Computed values

## ErNiGa [Pnma]
r2SCAN results
mean atomic volume: 17.2 A^3/atom